r2SCAN+rVV10 predicts that a random alloy of Mo0.5Ta0.5Se2 [P63/mmc] has a ΔE_mix of 4.2 meV per atom, an interaction parameter Ω of 0.051 eV per shared site, a total spin moment per atom of 0.00 μB/atom, a mass density of 7.64 g cm⁻³ and a V/V_Vegard − 1 of -0.4 %.
r2SCAN shifted to the HSE06 gap predicts that Na3Sc2AlO6 [C2/m] has a refractive index at 589 nm normal to the ab plane of 1.74, a refractive index along the a axis at 589 nm of 1.84 and a refractive index n along [010] at λ = 589 nm of 1.84.
r²SCAN predicts that Ra2HIO6 [Cm] has a formation energy relative to the convex hull of 0.0 meV per atom, a cohesive energy per atom of 4.06 eV atom⁻¹, a mass density of 7.09 g cm⁻³ and a formation energy with SOC of -1.691 eV atom⁻¹.
r²SCAN predicts that Tl2U3O8(TeO3)2 [P-1] has a 6s-projected electron count per Tl site in the occupied bands of 1.9, a normalized first moment of the occupied Tl 6s projected density of states about the VBM of -2.35 eV, a 6p-projected electron count per Tl site in the occupied bands of 0.4, a normalized first moment of the occupied Tl 6p projected density of states about the VBM of -2.69 eV, a 6d-projected electron count per U site in the occupied bands of 1.7 and a normalized first moment of the occupied U 6d projected density of states about the VBM of -3.45 eV.
r²SCAN predicts that BaRhSiN [P4/nmm] has a shear elastic modulus of 46.5 GPa, an E-modulus of 122 GPa, a Poisson coefficient of 0.31, a mass density of 6.36 g cm⁻³, a K of 107 GPa and an elastic anisotropy (universal index) of 0.38.
HSE06+D3(BJ) predicts that W3MoSe7Te [Pm] has a calculated width of the largest electronic gap close to EF of 1.361 eV and a calculated energy gap between occupied and unoccupied states of 1.361 eV.
r²SCAN gives La8Mg2Zn [C2/m] an abs. cross section per particle volume (small sphere in water, 400–700 nm) of 17 μm²/μm³ and an abs. cross section per particle volume (small sphere in water, 700–1350 nm) of 3.9 μm²/μm³.
r²SCAN gives Ni9Zn2Al [P4/mmm] a total magnetic moment per atom of 0.3 μB/atom.
GGA-PBEsol gives Pb2GeSn [P-4m2] a heat of formation of 0.2 eV atom⁻¹.
r²SCAN gives Pd2Cu2Sb [R-3m] a plasma frequency ωp of 6.77 eV, a vF,rms of 8.74 ×10⁵ m/s, a ρλ of 9.65 ×10⁻¹⁶ Ω m², an ωp,min of 5.70 eV, an ωp,max of 7.25 eV and a product of resistivity and electron mean free path along the most favourable axis of 8.58 ×10⁻¹⁶ Ω m².
PET-OMat-S (machine-learned potential) predicts that TiRuO3 [R3c] has a V/N of 10 Å3/atom.
r2SCAN+rVV10 predicts that C8H34Co4N4O18P6 [P-1] has a total magnetic moment per atom of 0.0 μB/atom.
r2SCAN+rVV10 predicts that SnAtBr [Pnma] has a Br NQCC (absolute value) of 119 MHz and a Br NQR frequency ν_NQR (highest line) of 59.6 MHz.
r²SCAN gives TiCoRhGe [F-43m] a second-order elastic constant C11 of 250 GPa, a second-order elastic constant C12 of 176 GPa and a second-order elastic constant C44 of 109 GPa.
r²SCAN gives CeOs4B4 [P42/n] (at 300 K) a median mean free path of heat-carrying phonons of 71 nm, a median vg of heat-carrying phonons of 2.4 km s⁻¹ and a median lifetime of heat-carrying phonons of 30 ps.
HSE predicts that a Li-for-Zn substitution paired with a vacant O site (Li_Zn–Va_O) in ZnO (remark: shallow levels aren't counted) has a max. stable charge state of 1 e and a lowest stable charge state of -1 e.
r²SCAN gives the O 1s core level of orthorhombic LaLuO3 (reference: IrO2, in space group 136) an EB referred to the valence-band maximum (VBM) of 527.75 eV, a core-level binding energy shift of -2.25 eV, a core-level binding energy shift due to initial-state effects of -3.69 eV and a final-state contribution to the core-level shift of 1.44 eV.
r²SCAN gives Y3Zn2Al4 [C2/m] a second-order elastic constant C44 of 74.0 GPa, a second-order elastic constant C55 of 43.8 GPa, a second-order elastic constant C66 of 72.7 GPa, a second-order elastic constant C15 of -17.1 GPa, a second-order elastic constant C25 of 7.2 GPa and a second-order elastic constant C35 of -23.7 GPa.
r2SCAN+rVV10 with HSE06 band edges gives W (110)/HfO2 (210) (polar orthorhombic hafnia type) an n-type barrier height of 2.21 eV.
r2SCAN+rVV10 predicts that RbLiSnSe3 [P21/m] has a nearest-neighbour Li–Se distance of 2.50 Å, a nearest-neighbour Sn–Se distance of 2.62 Å and a nearest-neighbour Rb–Se distance of 3.45 Å.
TM predicts that the (110) surface of MnFeNiGa [F-43m] (8.0 Å film) (remark: doubtful) has a work function Φ of 4.7 eV.
r²SCAN predicts that NaZn5 [P6/mmm] has a partial DOS of Zn 3d states at EF per eV and Zn atom of 0.005.
r²SCAN predicts that the 119Sn Mössbauer spectrum of Cu2ZnSnS4 [P-42m] has a Sn IS vs. CaSnO3 or SnO2 of 1.63 mm/s, a Sn quadrupole splitting of -0.12 mm/s, an electric field gradient (EFG) Vzz at tin nuclei of 1.47 ×10²¹ V/m² and an asymmetry parameter of the electric field gradient at Sn of 0.00.
r²SCAN gives Li2PbGeS4 [I-42m] a formation energy relative to the convex hull of 0.0 meV per atom, a cohesive energy per atom of 3.66 eV atom⁻¹, a mass density of 4.18 g cm⁻³ and a formation energy with SOC of -0.918 eV atom⁻¹. Experiment gives it a density of 4.244 g/cm³ (tetragonal, 173 K, calculated from X-ray cell).
GGA-PBEsol predicts that RbSeO2F [P21/m] (remark: doubtful) has a conduction-band effective mass of 1.07 m0.
r2SCAN+rVV10 gives Zn0.79Al0.21O1.105 glass (remark: a learned potential made the glass; this method failed its lab check; its conductivities tend to be low) a κAF at 300 K of 0.750 W/mK and an α(300 K) of 0.284 mm²/s.
MACE-MPA-0 (machine-learned potential) predicts that TaNi2Si2 [I4/mmm] has a bulk elastic modulus of 166 GPa.
r²SCAN gives a Mg-for-Zr substitution paired with a vacant O site (Mg_Zr–Va_O) in monoclinic ZrO2 (remark: the host may rearrange around Mg_Zr–v_O(+2)) a pairing energy ((Mg_Zr-Va_O)^{2+} formed from Mg_Zr^{0} + Va_O^{2+}, energy cost of separating the pair) of 0.99 eV.
r2SCAN+rVV10 predicts that C12H10Li2O6 [C2/c] has a conduction-band effective mass of 2.90 m0.
r2SCAN+U predicts that SrCu10O6 [Aea2] has a V/N of 14 Å3/atom.
r2SCAN+rVV10 gives CsK2PuI6 [R3] a calculated smallest direct gap of 1.04 eV and a calculated electronic band gap Eg with SOC included of 0.91 eV.
r2SCAN+rVV10 shifted to the HSE06 gap gives NaInSnSe4 [I-4] a calculated onset energy in excess of the band gap Eg of 0.09 eV, a direct absorption onset at α = 10 μm⁻¹ of 3.17 eV, a direct absorption coefficient at 589 nm of 0.00 per μm and an ideal solar cell efficiency for a 0.5 μm thick absorber with direct absorption only of 11.0 %.